When AlCa2F7 in Pnma, orthorhombic is calculated with DFT-r2SCAN, the nearest neighbours (Al–F) is 1.78 Å and the nearest neighbours (Ca–F) is 2.24 Å.

When ordered Y3CSe0.5S1.5 in C2/m, monoclinic is calculated with DFT-HSE06, the calculated band gap is 0.00 eV.

When GeLi2Na4S2Sb in I4/mmm, tetragonal (wavelength: 633, thickness: 10) is calculated with DFT-r2SCAN, the least plasma energy over polarisations is 0.18 eV, the ratio of the second-greatest to the greatest of the three principal plasma energies is 1, the width of the clear window above the lowest plasmon is 0.06 eV, the reflectance at 633 nm is 58 %, the plasmonic quality −ε1/ε2 at 633 nm is 1.25 and the lightness L* is 79.

When Nb3S5 in P1, triclinic is calculated with HSE06+SOC, the undoped conductivity over relaxation time (best conducting, 300 K) is 7.1 ×10¹⁸ per Ω m s, the undoped conductivity over relaxation time (best conducting, 600 K) is 11 ×10¹⁸ per Ω m s, the undoped conductivity over relaxation time (best conducting, 900 K) is 14 ×10¹⁸ per Ω m s, the undoped conductivity over relaxation time (second, 300 K) is 5.5 ×10¹⁸ per Ω m s, the undoped conductivity over relaxation time (second, 600 K) is 8.9 ×10¹⁸ per Ω m s and the undoped conductivity over relaxation time (second, 900 K) is 13 ×10¹⁸ per Ω m s.

When CoGe2Lu2 in C2/m, monoclinic is calculated with DFT-r2SCAN (remark: metallic, and in good metals electrons carry most of the heat), the bulk over shear modulus is 1.56, the longitudinal sound speed is 4.36 km/s, the transverse sound speed is 2.56 km/s, the mean sound speed is 2.84 km/s, the Debye temperature is 321 K and the minimum lattice thermal conductivity is 0.76 W/(m K).

When ordered SnS0.2Se0.2Te0.6 in Cm, monoclinic (in the Ge5SSeTe3 lattice) is calculated with DFT-PBEsol (remark: without LO-TO splitting), the highest zone-center phonon frequency is 235 cm-1.

We ran DFT-HSE06 on CeO4PbRb2 in P2/m, monoclinic and found that its calculated least direct gap is 2.86 eV, its calculated band gap with spin-orbit coupling is 2.62 eV and its calculated least direct gap with spin-orbit coupling is 2.69 eV.

When P-3m1 SnS2(0001)/P63/mmc BN(0001) is calculated with r2SCAN+rVV10, the work of separation is 0.292 J/m², the shortest distance across is 3.39 Å and the interface dipole is 0.190 eV.

We ran HSE06+SOC on electron carriers in CrN3Sr2 in P-1, triclinic and found that its highest power factor over relaxation time (300 K) is 9.9 ×10¹⁰ W/(m K² s), its highest power factor over relaxation time (600 K) is 23 ×10¹⁰ W/(m K² s) and its highest power factor over relaxation time (900 K) is 32 ×10¹⁰ W/(m K² s).

We ran DFT-r2SCAN on amorphous CoTaZr (atomic ratio Co:Ta:Zr = 71:20:9) (remark: a learned potential made the glass) and found that its density is 10.9 g/cm³.

We ran DFT-r2SCAN on indium(II) sulfide in I4/mmm, tetragonal and found that its mean Bader charge (In) is 1.02 e and its mean Bader charge (S) is -1.02 e.

When P63/mmc Ti(10-10) on P-4m2 Si3Ge(210) [diamond structure (310)] is calculated with r2SCAN+rVV10 (remark: this method failed a lab check: work of separation), the work of separation is 3.94 J/m².